Simulation summary

Ga1 In1 Li2 Se2 Te2 (space group C2) by r2SCAN+rVV10 -> magnetic moment 0.00 μB per formula unit
BaSrTa2O7 (space group Immm) by r²SCAN -> magnetic moment 0.00 μB/formula unit
Ga1 N1 (space group Pbca) by r²SCAN -> net moment per formula unit 0.00 μB
Co1 O5 Sr3 (space group P63mc) by r2SCAN+U -> net moment 0.00 μB/formula unit
Ge1 P2 (space group Pmc21) by r2SCAN+rVV10 -> magnetic moment per formula unit 0.00 μB
Nd1 Sb2 (space group Cmce) by r2SCAN+rVV10 (remark: 4f moments left out) -> total magnetic moment 0.00 μB/formula unit
Cr1 Se4 V1 (space group P2/m) by r2SCAN+rVV10 -> net magnetic moment 0.00 μB/formula unit
As4 Ir4 Na3 (space group I-43m) by r²SCAN -> net magnetic moment 0.00 μB/formula unit
PrSbTe (space group P4/nmm) by GGA-PBEsol (remark: other calculations of this phase find no net moment) -> total spin moment 1.91 μB/formula unit
Li1 Pa1 Rb1 S3 (space group P21/m) by r2SCAN+rVV10 -> magnetic moment per formula unit 0.00 μB
Au1 Pd1 Sn2 (space group Pmma) by r²SCAN -> net magnetic moment per formula unit 0.00 μB
BaCaMgAs2 (space group Cmc21) by r2SCAN+rVV10 -> net moment 0.00 μB per formula unit
Ba1 Ge1 Hf2 S6 (space group Pmc21) by r²SCAN -> total magnetic moment 0.00 μB per formula unit
Mg3 O6 Ru1 (space group R-3) by r²SCAN -> magnetic moment 2.0 μB per formula unit
Ta4NiAl (space group P4/mcc) by r²SCAN -> total spin moment 0.00 μB/formula unit
Cs3 O4 Ru1 (space group Imm2) by r2SCAN+rVV10 -> magnetic moment per formula unit 0.00 μB
In1 Mn6 N2 Pt1 (space group Fm-3m) by r²SCAN -> net magnetic moment 21.52 μB per formula unit
Al2 Se4 Zn1 (space group P-3m1) by r²SCAN -> net moment 0.00 μB/formula unit
Au1 Co1 Na2 O4 (space group Pm) by r2SCANh -> magnetic moment 0.00 μB per formula unit
Ag1 Al1 Pt1 Ru1 (space group F-43m) by LDA (VWN) (remark: another spin order may be lower) -> net moment per formula unit 0.53 μB
Mn3 Sn1 (space group P63/mmc) by BLYP (remark: other calculations of this phase find no net moment) -> total spin moment per formula unit 4.90 μB
Ge6 Mn6 Zn1 (space group P6/mmm) by r²SCAN -> net magnetic moment per formula unit 14.59 μB
Cu3 Eu1 Pd2 (space group P6/mmm) by r²SCAN -> magnetic moment 6.8 μB per formula unit
Mn6SnBi (space group P-6m2) by r²SCAN (remark: another spin order may be lower) -> net moment 18.23 μB per formula unit
LiBeB2N3 (space group Cm) by GGA-PBE -> total magnetic moment 0.00 μB per formula unit
Ga2 I4 Sr1 (space group Cmcm) by r2SCAN+rVV10 -> total magnetic moment per formula unit 0.00 μB
Cu2 Mn1 Pd6 (space group C2/m) by r²SCAN -> total magnetic moment 5.24 μB/formula unit
Cd1 Gd1 Ge2 Ni1 (space group F222) by HSE (remark: another spin order may be lower) -> magnetic moment 7.07 μB/formula unit
Au2 In1 Tm2 (space group P4/mbm) by SCAN+rVV10 (remark: other calculations of this phase find no net moment) -> total magnetic moment per formula unit 3.33 μB
In1 Mo3 O9 (space group P6mm) by GGA-PBEsol (remark: another spin order may be lower) -> total magnetic moment 0.58 μB per formula unit
Mg1 N4 Ta2 (space group P-3m1) by r²SCAN -> total magnetic moment 0.00 μB/formula unit
Au1 Ga1 S1 Te1 (space group Cc) by r2SCAN+rVV10 -> magnetic moment 0.00 μB/formula unit